1. VSbO$_5$ (C2/c, no. 15): r2SCAN meta-GGA mean net atomic charge of V from Bader analysis 2.33 e, mean net atomic charge of Sb from Bader analysis 3.18 e, mean net atomic charge of O from Bader analysis -1.10 e
2. KNp$_2$S$_4$ (P2/m, no. 10): r²SCAN+rVV10 V$_{zz}$(K) -1.37 ×10²¹ V/m², K-site field-gradient asymmetry parameter 0.51, size of the K NMR quadrupolar coupling C$_Q$ 2.00 MHz, highest K NQR frequency 1.04 MHz